Calculated properties

With r2SCAN, we obtain for monoclinic Ca$_2$LaYCu$_2$Se$_6$ in Pm (remark: doubtful) a harmonic mean of the directional hole effective masses of 0.929 m0.

With r2SCAN, we obtain for orthorhombic Mn$_3$Si (trimanganese silicide) in Pmm2 a Fermi-level DOS projected onto Mn 3d orbitals (per eV per Mn atom) of 0.70 and a Fermi-level DOS projected onto Si 3p orbitals (per eV per Si atom) of 0.20.